First-principles data

## Ba2Sc2AsP (Imma)
HSE06 results
volume: 32.9 Å³/atom